Simulation summary

[r2SCAN] Lu4B3C4 (P-1): density = 9.40 g/cm³
[r2SCAN] NiGe14Si17 (Pm): states at the Fermi level = 0.068 per eV per atom
[r2SCAN] Ni2Rh (Immm): absorption of a small sphere in water (400 to 700 nm) = 10 μm²/μm³, absorption of a small sphere in water (700 to 1350 nm) = 2.8 μm²/μm³
[r2SCAN] ordered ScSe0.2S0.8 (011) (Immm), terminated by Sc over S, Sc, S, Sc, S, Sc and S: work function = 2.91 eV
[DD-r²SCANH with spin-orbit coupling] pyrochlore lutetium dititanate (Fd-3m): calculated band gap = 4.76 eV
[r2SCAN] ScMg8Au6 (R-3) (remark: metallic, and in good metals electrons carry most of the heat): bulk over shear modulus = 2.41, longitudinal sound speed = 3.88 km/s, transverse sound speed = 2.00 km/s, mean sound speed = 2.24 km/s, Debye temperature = 245 K, minimum lattice thermal conductivity = 0.59 W/(m K)
[r2SCAN] Tl2Sn(PO4)2 (P-3): formation energy = -2.01 eV per atom
[r²SCAN+U] Cd2V2O7 (I41md): calculated band gap = 2.19 eV